Calculated properties

Q: What does r2SCAN give for Sc2MgC in P63/mmc?
A: The NN Sc–C separation is 2.27 Å and the nearest-neighbour Mg–Mg distance is 3.32 Å.

Task: estimate the r2SCAN result for AlCuSc in No. 189.
Answer: principal component of the electric field gradient at the scandium site -1.36 ×10²¹ V/m², η_Q(Sc) 0.84, Sc NQCC (absolute value) 7.21 MHz, highest zero-field quadrupole resonance frequency of the Sc nuclei 1.43 MHz, principal component of the electric field gradient at the aluminum site 0.99 ×10²¹ V/m² and η_Q(Al) 0.92